First-principles data

Calculations on AgMgBi [F-43m] (at 3 GPa) with hybrid DFT (HSE06) (remark: without LO-TO splitting) yield a highest Γ-point phonon frequency of 171 1/cm.
With DFT (r2SCAN), we obtain for Ba<sub>2</sub>Ca<sub>6</sub>Mg [C2/m] an electric field gradient V<sub>zz</sub> at Ba of -6.52 ×10²¹ V/m², a Ba quadrupolar asymmetry parameter η<sub>Q</sub> of 0.72, a Ba quadrupolar coupling constant C<sub>Q</sub> (absolute value) of 37.2 MHz, a highest zero-field quadrupole resonance frequency of the Ba nuclei of 20.1 MHz, an electric field gradient V<sub>zz</sub> at Mg of -0.41 ×10²¹ V/m² and a Mg quadrupolar asymmetry parameter η<sub>Q</sub> of 0.17.
Calculations on Cu2SnBr6 [R-3] (at 8 GPa) with DFT (LDA) yield a calculated electronic band gap of 0.48 eV.
Calculations on C<sub>4</sub>H<sub>13</sub>Cl<sub>2</sub>N<sub>5</sub>O<sub>2</sub> [C2/c] with hybrid DFT (HSE06) yield a calculated electronic band gap of 4.78 eV.
Calculations on a native germanium interstitial (Ge<sub>i</sub>) in SrGeO<sub>3</sub> [P-1] with r2SCAN with HSE06 band edges (remark: further charges may be stable) yield a full width at half maximum of the emission band at 300 K for electron capture at charge +4 of 0.76 eV.
Calculations on crystalline Ir3Al on amorphous HfSiO4 with 4.5 O/nm² between them with DFT (r2SCAN) (remark: a learned potential made the glass; this method failed its lab check) yield an EWF of 5.296 eV.
With DFT (r2SCAN), we obtain for CaMgAgZn<sub>2</sub> [Imm2] an occupation n_4d per Ag atom of 9.9, a band center ε_4d − E<sub>F</sub> of occupied Ag states of -5.29 eV, an occupation n_3d per Zn atom of 10 and a band center ε_3d − E<sub>F</sub> of occupied Zn states of -7.46 eV.
Calculations on BaTiTeO6 [P-31c] (at 600 K) with DFT (r2SCAN) yield a cutoff frequency for 50% of the phonon heat transport in 100 nm grains of 66 1/cm and a cutoff frequency for 90% of the phonon heat transport in 100 nm grains of 254 1/cm.
With DD-RSH-CAM, we obtain for beryllium-site lithium (Li<sub>Be</sub>) in Cd<sub>3</sub>BeS<sub>4</sub> [I-42m] an ε(+1/−1) − E<sub>v</sub> of 0.77 eV and an E<sub>c</sub> − ε(+1/−1) of 2.48 eV.
Calculations on Ga2TiS5 [P2/c] with r2SCAN+rVV10 yield a formation energy of -1.02 eV per atom.
Calculations on Rh<sub>3</sub>P<sub>2</sub> [P-4m2] with hybrid DFT (HSE06) yield a DOS within ~0.2 eV of E<sub>F</sub> of 0.332 states/eV per atom.
Calculations on Au<sub>2</sub>Al<sub>2</sub>Bi [I4/mmm] with DFT (r2SCAN) yield an imaginary part of the dielectric constant due to interband transitions at 3 eV of 13 and an imaginary part of the dielectric constant due to interband transitions at 5 eV of 4.9.